Calculated properties

r²SCAN+D4 run on Li2In2GeS6 (Cc) finished: conventional cell volume (Z = 4) = 991.3 Å³, volume per atom = 22.53 Å³
PET-OMat-S (machine-learned potential) run on Ni3Ag3Sn2 (Pm) finished: cell volume V (Z = 1) = 142.4 Å³